First-principles data

Formula & Space group & System & Theory & net spin moment [μ_B/atom] \\
\hline
1T-SnSe2 & P-3m1 & - & rev-vdW-DF2 & 0.00 \\
Fe9Al7In5 & P1 & - & PBEsol & 0.81 \\
strontium yttrium oxide (SrY2O4) & Pnma, #62 & - & r2SCAN & 0.00 \\
rock-salt LuBi & Fm-3m, #225 & - & r2SCAN+rVV10 & 0.00 \\
Hf2CrN & Immm & on the lattice of Hf2TiN & r2SCAN & 0.56 \\
Al3VO4Cl4 & Fmm2, #42 & fixed Sc3VO4Cl4 cell & r2SCAN+D3(BJ)-ATM & 0.17 \\
potassium hafnium oxide (K2HfO3) & Pnma, #62 & - & r2SCAN & 0.00 \\
magnesium chromium chloride (MgCrCl6) & R-3, #148 & - & r2SCAN & 0.25 \\
Zn2GeSiP4 & I-4, #82 & - & r2SCAN & 0.00 \\
intermetallic MnNi5Cu2 & I4/mmm, #139 & - & r2SCAN-L & 0.76 \\
intermetallic MnFeCo2Al4 & Imm2, #44 & - & r2SCAN & 0.00 \\
lithium barium iron nitride (LiBa2Fe2N3) & C2/c, #15 & - & PBEsol & 0.00 \\